compound & space group & theory & result \\
\hline
MnO & P63/mmc & r2SCAN+U & unit cell volume 88.08 Å³; number of atoms in the cell 8; volume per atom 11.01 Å³ \\
ordered Ta$_{0.75}$Nb$_{0.25}$Al & Pm, monoclinic & MACE-MPA-0 (machine-learned potential) & unit cell volume (8 atoms) 131.4 Å³; volume per atom 16.42 Å³ \\
Sc$_{3}$Ag$_{3}$Te$_{2}$Se$_{4}$ & C2/m, monoclinic & r2SCAN & unit cell volume (24 atoms) 562.1 Å³ \\
LiYAg2P2 & P-3m1, #164 & r2SCAN+rVV10 & unit cell volume 104.3 Å³; number of atoms in the cell 6; volume per atom 17.38 Å³ \\
silver tantalum niobium oxide (Ag$_{2}$TaNbO$_{6}$) & R$\bar{3}$, rhombohedral & PBEsol & unit cell volume (hexagonal axes) 358.2 Å³; number of formula units Z 3 \\
potassium neodymium thulium sulfide (K$_{3}$NdTm$_{2}$S$_{6}$) & C2/m, monoclinic & r2SCAN+rVV10 & unit cell volume (Z = 2) 613.7 Å³ \\
CoF2 & P42/mnm & r2SCAN+U & unit cell volume (6 atoms) 70.14 Å³ \\
calcium titanium tin oxide (Ca$_{2}$TiSnO$_{6}$) & Pmm2, orthorhombic & MACE-MPA-0 (machine-learned potential) & unit cell volume 130.8 Å³; number of atoms in the cell 10 \\